Crystal, Symmetry, Method, Cell volume (12 atoms) [Å³], Volume per atom [Å³]
NiRh3Al8, Pm-3m, mBEEF, 191.0, 15.91